r²SCAN predicts that tetragonal Hf3Os2AuBi [I4/mmm] has a volume of the conventional unit cell of 563.4 Å³, a number of formula units Z of 4 and a volume per atom of 20.12 Å³.
optPBE-vdW predicts that trigonal CaAu2Te2 [P-3m1] has a unit cell volume (5 atoms) of 148.8 Å³.
HSE06+D3 gives triclinic ordered Hf0.5Ti0.5S2 [P-1] a volume of the unit cell (6 atoms) of 126.2 Å³.
r2SCAN+D3(BJ) predicts that orthorhombic AlBN2 [Pmm2] has a volume of the conventional unit cell (16 atoms) of 186.1 Å³ and a volume per atom of 11.63 Å³.